Calculated properties

According to DFT (r2SCAN), a random alloy of Ti0.5Cr0.5Rh3 in Pm-3m has a V/N of 13.8 Å³/atom.

According to DFT (r2SCAN), ZrNb<sub>3</sub>Mn<sub>8</sub> in Cm, no. 8 has a distance between nearest manganese atoms of 2.46 Å, a nearest-neighbour Nb–Mn distance of 2.81 Å and a nearest-neighbour Zr–Mn distance of 2.94 Å.

At the DFT (r2SCAN) level, Fr<sub>2</sub>ZnGe in Cmcm, no. 63 shows a V/N of 40.8 Å³/atom.

At the r2SCAN+D4 level, ScGeTe4 in P-1 (temperature: 300) shows a maximum directional lattice thermal conductivity at 300 K from the Boltzmann transport equation with r2SCAN of 1.41 W/(m·K), a directionally averaged lattice thermal conductivity κ<sub>l</sub> at 300 K for a monoisotopic composition (Peierls–Boltzmann equation, r2SCAN) of 0.94 W/(m·K), a Γ<sub>4ph</sub>/Γ<sub>total</sub> of heat-carrying phonons at 300 K (r2SCAN, BTE) of 7.9 %, a mean free path above which phonons carry half of the heat at 300 K (Boltzmann transport, r²SCAN) of 19.4 nm, a lattice thermal conductivity along the a axis at 300 K from the Boltzmann transport equation with r2SCAN of 1.14 W/(m·K) and a lattice thermal conductivity along the b axis at 300 K (BTE, r2SCAN) of 1.34 W/(m·K).

At the hybrid DFT (HSE06) level, LaGaSe2 in Pm shows a computed minimum vertical gap between the valence and conduction bands of 1.72 eV.

According to hybrid DFT (HSE06), Zn vacancy in Cd2ZnSe3 in Imm2 (remark: further charges may be stable) has a (2+/0) level relative to the valence band maximum of 0.44 eV and a (2+/0) level's depth below the conduction band minimum of 1.27 eV.

According to DFT (r2SCAN), Y<sub>2</sub>ScHfP<sub>4</sub> in P2/m, no. 10 has a V/N of 20.4 Å³/atom.

According to DFT-PBEsol, RbMnS<sub>2</sub> in I-4m2, no. 119 (keeping the RbMnSe<sub>2</sub> lattice) has an electronic density of states near the Fermi level (within about 0.2 eV) of 0.516 states/eV per atom, a ⟨v<sub>F</sub>⟩ of 2.822 10⁵ m/s, a spin polarisation near the Fermi level of 99.80 %, a maximum local spin moment of 3.602 μB, a MCA energy (positive for easy-axis anisotropy) of 0.062 meV per atom and a uniaxial magnetocrystalline anisotropy constant K<sub>u</sub> (positive for easy axis) of 0.368 MJ/m³.

At the DFT (r2SCAN) level, SrCdB<sub>2</sub>O<sub>5</sub> in C2/c, no. 15 shows an incompressibility of 94 GPa.

According to MN15-L, CH<sub>3</sub>SiNO in Pnma, no. 62 (pressurized to 2 GPa) has a computed VBM–CBM gap of 6.46 eV.

At the r2SCAN+U+rVV10 level, Fe<sub>2</sub>GaCl<sub>8</sub> in Cm, no. 8 shows a hole effective mass at 5° from the normal to the ab plane of 4.0 m₀, a m<sub>h</sub>* (∥ b) of 13 m₀ and a hole effective mass m<sub>h</sub>* at 5° from [100] of 46 m₀.

At the DFT-PBEsol level, MgZn4SeTe4 in Imm2 (-1.2% uniaxial strain along [001]) (remark: doubtful) shows a mean clamped-ion dielectric constant of 8.035 and a directionally averaged long-wavelength refractive index of 2.835.